Computed values

CaGeO3 [C2/c]
functional: r2SCAN
total spin moment per formula unit: 0.00 μB

FeRu2Sn3 [Imma]
functional: optB86b-vdW
remark: another spin order may be lower
total spin moment per formula unit: 3.01 μB

Sr3CuFe2O8 [No. 47]
functional: r2SCAN
total spin moment per formula unit: 0.00 μB

BaNb5O8 [No. 83]
functional: r2SCAN
total spin moment per formula unit: 0.00 μB

EuNi3N3 [No. 25]
functional: r2SCAN
remark: the magnetic order is undecided
total spin moment per formula unit: 4.50 μB

VWO5 [No. 6]
functional: HSE03
remark: another spin order may be lower
total spin moment per formula unit: 0.89 μB

CaNbB4 [P6/mmm]
functional: r2SCAN
total spin moment per formula unit: 0.00 μB

Y2ReTc3 [P63/mmc]
functional: r2SCAN
total spin moment per formula unit: 0.00 μB

Fe9PtPd2 [P4/mmm]
functional: AM05
remark: another spin order may be lower
total spin moment per formula unit: 25.14 μB

Tl3TaSe4 [I-43m]
functional: r2SCAN+rVV10
total spin moment per formula unit: 0.00 μB

BiMgAsIBr [R3m]
functional: HSE06+D3
total spin moment per formula unit: 0.00 μB

VPt4S3Se7 [P3m1]
functional: r2SCAN+D3(BJ)
remark: another spin order may be lower
total spin moment per formula unit: 1.20 μB